First-principles data

compound  space group  system  theory  remark  result
Sc4AsSb3  Cmmm  -  LDA  -  density of states N(E) averaged over approximately E_F ± 0.2 eV 0.186 states/eV per atom
TiNbWAl  P4mm  -  PBEsol  -  density of states N(E) averaged over approximately E_F ± 0.2 eV 0.562 states/eV per atom; mean Fermi speed 2.760 10⁵ m/s; Hill-averaged shear modulus G_H 76.02 GPa; isotropic Young's modulus in the Voigt–Reuss–Hill (VRH) scheme 198.6 GPa; single-crystal elastic constant C11 273.6 GPa; single-crystal elastic constant C12 136.2 GPa
ScMnNiPt  F-43m  -  rMS-RPBEl  -  density of states N(E) averaged over approximately E_F ± 0.2 eV 0.634 states/eV per atom; mean Fermi speed 5.238 10⁵ m/s; spin polarisation in the vicinity of the Fermi level -19.08 %; maximum spin magnetic moment on a single atom 4.038 μ_B
CaCo2GeP  I4mm  on the lattice of SrCo2GeP  PBEsol  -  density of states N(E) averaged over approximately E_F ± 0.2 eV 0.546 states/eV per atom; ħω_p (directional average) 3.628 eV; unscreened plasma energy in the basal plane 3.499 eV; Drude ħω_p (c-axis component) 3.872 eV; directionally averaged resistivity–mean free path product 15.81 10⁻¹⁶ Ω m²; resistivity–mean free path product in the basal plane 16.23 10⁻¹⁶ Ω m²
HfRu3C  Pm-3m  -  r2SCAN  -  density of states N(E) averaged over approximately E_F ± 0.2 eV 0.270 states/eV per atom
CoCrF6  R-3  constrained to the CoWF6 lattice  PBEsol  -  density of states N(E) averaged over approximately E_F ± 0.2 eV 1.579 states/eV per atom; spin polarisation in the vicinity of the Fermi level 20.17 %; maximum spin magnetic moment on a single atom 2.821 μ_B
Cl2Cu  -  2D sheet, -1.2% in-plane uniaxial strain perpendicular to the shortest lattice vector  LDA  -  density of states N(E) averaged over approximately E_F ± 0.2 eV 1.048 states/eV per atom; maximum spin magnetic moment on a single atom 0.000 μ_B
Pt2Rh (0 0 1)  I4_1/amd  17.4-Å-thick slab  HSE06  -  density of states N(E) averaged over approximately E_F ± 0.2 eV 1.212 states/eV per atom
InBPSb  P-4m2  -  r2SCAN  doubtful  density of states N(E) averaged over approximately E_F ± 0.2 eV 0.270 states/eV per atom
Y3As2Bi  P-3m1  (10-10) surface, 3.6 Å film  PBEsol  -  density of states N(E) averaged over approximately E_F ± 0.2 eV 0.192 states/eV per atom
TaAg2Cu3  P4mm  -  optB88-vdW  -  density of states N(E) averaged over approximately E_F ± 0.2 eV 0.500 states/eV per atom
ZrNiSi3  Cmmm  at 3 GPa  LDA  -  density of states N(E) averaged over approximately E_F ± 0.2 eV 0.207 states/eV per atom
S4Se2TaW2  P3m1  -  r2SCAN  -  density of states N(E) averaged over approximately E_F ± 0.2 eV 0.273 states/eV per atom
Pt3W  P6_3/mmc  -  HISS  doubtful  density of states N(E) averaged over approximately E_F ± 0.2 eV 0.386 states/eV per atom
FO2Pd  C222_1  constrained to the NiO2F lattice  r2SCAN  -  density of states N(E) averaged over approximately E_F ± 0.2 eV 0.364 states/eV per atom
Fe2Se2Tl  I4/mmm  -  r2SCAN  doubtful: it relaxed to a cell whose proportions differ from the given one's by over 8%  density of states N(E) averaged over approximately E_F ± 0.2 eV 0.604 states/eV per atom; spin polarisation in the vicinity of the Fermi level -87.31 %; maximum spin magnetic moment on a single atom 3.262 μ_B
CoAlSn  I4mm  -  LDA+SOC  -  density of states N(E) averaged over approximately E_F ± 0.2 eV 0.467 states/eV per atom
CGe4Si5  R3m  uniaxially strained by -2% along [0001]  OFR2  -  density of states N(E) averaged over approximately E_F ± 0.2 eV 0.060 states/eV per atom
PtTe2  P-3m1  -  v2-sregTM  -  density of states N(E) averaged over approximately E_F ± 0.2 eV 0.408 states/eV per atom; mean Fermi speed 5.448 10⁵ m/s
CaPtCuGe2  I-4m2  -  MS-PBEl  -  density of states N(E) averaged over approximately E_F ± 0.2 eV 0.438 states/eV per atom
N3Sc2Sn  P-3m1  -  LAK  -  density of states N(E) averaged over approximately E_F ± 0.2 eV 0.217 states/eV per atom
BaCaSr2Zn  P4/mmm  -  r2SCAN  -  density of states N(E) averaged over approximately E_F ± 0.2 eV 1.283 states/eV per atom; unscreened plasma energy in the basal plane 2.302 eV; Drude ħω_p (c-axis component) 2.499 eV; resistivity–mean free path product in the basal plane 27.93 10⁻¹⁶ Ω m²; ρλ figure of merit for c-axis transport 27.22 10⁻¹⁶ Ω m²
Ge3HfRu4  Pmmm  -  SCAN  -  density of states N(E) averaged over approximately E_F ± 0.2 eV 0.190 states/eV per atom
Zr4C2SSe  P-6m2  -  r2SCAN+SOC  -  density of states N(E) averaged over approximately E_F ± 0.2 eV 0.204 states/eV per atom
NbW3  Immm  at a pressure of 2 GPa  r2SCAN+SOC  -  density of states N(E) averaged over approximately E_F ± 0.2 eV 0.364 states/eV per atom; mean Fermi speed 7.623 10⁵ m/s
In5N4As  Imm2  -  LDA  -  density of states N(E) averaged over approximately E_F ± 0.2 eV 0.098 states/eV per atom
NiRhTi4  P4/mmm  (001) in-plane biaxial strain of -3%  r2SCAN-L  doubtful: the average over energy may be far from the value at the Fermi level itself, and can even change the other way  density of states N(E) averaged over approximately E_F ± 0.2 eV 0.708 states/eV per atom
ordered Hf0.5Ti0.5Mo  Fm-3m  -  MGGAC  -  density of states N(E) averaged over approximately E_F ± 0.2 eV 1.565 states/eV per atom; mean Fermi speed 4.307 10⁵ m/s
HgInSb  C2/m  -  TM  -  density of states N(E) averaged over approximately E_F ± 0.2 eV 0.358 states/eV per atom
FeMoTi6  I4/mmm  under uniaxial strain of +2.25% in the [001] direction, other dimensions fixed  rMS-RPBEl  -  density of states N(E) averaged over approximately E_F ± 0.2 eV 1.278 states/eV per atom
BaO6ScTi2  P4/mmm  -  r2SCAN  -  density of states N(E) averaged over approximately E_F ± 0.2 eV 0.360 states/eV per atom; spin polarisation in the vicinity of the Fermi level 37.83 %; maximum spin magnetic moment on a single atom 0.250 μ_B
IrRhV2  Cmmm  -  r2SCAN  -  density of states N(E) averaged over approximately E_F ± 0.2 eV 0.529 states/eV per atom